1. spinel CdIn2Se4: PET-OMat-S (machine-learned potential) conventional cell volume 1554 Å³, number of formula units Z 8
2. NiCr2SnO6 (R3): MACE-MPA-0 (machine-learned potential) conventional cell volume (hexagonal axes, Z = 3) 326.2 Å³
3. Mo2InGaO6 (Pm, no. 6): BEEF-vdW conventional cell volume 141.7 Å³, number of formula units Z 1
4. ScAgS2 (P3m1, no. 156): DFT (r2SCAN) conventional cell volume 83.59 Å³, number of atoms in the cell 4
5. LiMn2(PO4)(P2O7) (C2, no. 5): DFT (r2SCAN) conventional cell volume 798.3 Å³, number of atoms in the cell 68, volume per atom 11.74 Å³
6. Zr3Cu2Zn3 (P-62m, no. 189): DFT (r2SCAN) conventional cell volume (Z = 1) 137.5 Å³, volume per atom 17.19 Å³
7. ordered Mg0.75Zn0.25Te0.5Se0.5 (Cmmm, no. 65): DFT (r2SCAN) conventional cell volume (16 atoms) 369.5 Å³, volume per atom 23.09 Å³
8. LaCuIn3 (Fmm2): hybrid DFT (HSE06) conventional cell volume 481.0 Å³, number of formula units Z 4
9. KFeGe2O6 (C2/c): r2SCAN+U conventional cell volume (Z = 4) 502.0 Å³
10. MgRuIrGe (F-43m): r2SCAN+SOC conventional cell volume 222.0 Å³, number of atoms in the cell 16
11. ScPdAg (Cmcm, no. 63): BLYP conventional cell volume 225.2 Å³, number of atoms in the cell 12
12. Cs2MgSi4Te8 (I-42m, no. 121): DFT (r2SCAN) conventional cell volume 1293 Å³, number of atoms in the cell 30
13. beta-Ge3N4 (P63/m): DFT-PBEsol conventional cell volume (Z = 2) 173.0 Å³
14. Co3Ni2 (C2/m, no. 12): hybrid DFT (HSE06) (remark: doubtful: the cell isn't fully relaxed) conventional cell volume (Z = 2) 113.7 Å³
15. Ir3Rh (P4/mmm, no. 123): vdW-DF-C09 conventional cell volume (Z = 1) 55.86 Å³
16. AgAl3 (C2/c): EAM (force field) conventional cell volume (16 atoms) 266.7 Å³, volume per atom 16.67 Å³
17. YIn3Se6 (R3, no. 146): DFT (r2SCAN) conventional cell volume (hexagonal axes) 800.1 Å³, number of atoms in the cell 30, volume per atom 26.67 Å³
18. SnS2 (Fd-3m, no. 227): MACE-MPA-0 (machine-learned potential) conventional cell volume (Z = 16) 1145 Å³
19. Co2Ni2Zn (I4/mmm, no. 139): DFT (r2SCAN) conventional cell volume (Z = 2) 110.6 Å³, volume per atom 11.06 Å³
20. Cd3ZnTe4 (I-42m, no. 121): DFT-PBEsol conventional cell volume 515.4 Å³, number of formula units Z 2, volume per atom 32.21 Å³
21. PtF3 (P321, no. 150): PET-OMAD-S (machine-learned potential) conventional cell volume 185.9 Å³, number of formula units Z 3, volume per atom 15.49 Å³
22. YCo4Ga (F-43m, no. 216): hybrid DFT (HSE06) conventional cell volume (24 atoms) 362.6 Å³
23. Cu3Au-type Ni3Mn: DFT (r2SCAN) conventional cell volume 44.79 Å³, number of atoms in the cell 4
24. SiC (P3m1, no. 156): GFN1-xTB (tight binding) conventional cell volume (6 atoms) 69.24 Å³, volume per atom 11.54 Å³
25. LaYO2 (P4mm): DFT (r2SCAN) conventional cell volume 94.96 Å³, number of atoms in the cell 4
26. Sc4HfPt5 (P4/mmm, no. 123): DFT (r2SCAN) conventional cell volume (10 atoms) 179.0 Å³
27. VWSSe3 (P3m1, no. 156): rev-vdW-DF2 conventional cell volume (Z = 1) 117.5 Å³
28. NbW (Cmmm, no. 65): MACE-MPA-0 (machine-learned potential) conventional cell volume 68.03 Å³, number of formula units Z 2
29. ordered Hf0.5Zr0.5S2 (I-4m2, no. 119): DFT-PBE conventional cell volume 291.1 Å³, number of atoms in the cell 12, volume per atom 24.26 Å³
30. ScAsO4 (I-4, no. 82): DFT-PBEsol (remark: doubtful) conventional cell volume (Z = 2) 272.2 Å³
31. CaPt3Al2 (P6/mmm, no. 191): GAM conventional cell volume 108.8 Å³, number of formula units Z 1, volume per atom 18.14 Å³
32. MgGa2GeO6 (C2/c): hybrid DFT (HSE06) conventional cell volume (40 atoms) 475.1 Å³